We ran HISS on CN$_4$Si$_2$ in Aea2 and found that its calculated largest eigenvalue gap in the neighborhood of the Fermi level is 6.470 eV and its calculated energy gap between occupied and unoccupied states is 6.470 eV.

When Cu6Au5In in Cmmm is calculated with DFT-r2SCAN, the d$_{NN}$(Cu–Au) is 2.67 Å and the d$_{NN}$(Cu–In) is 2.74 Å.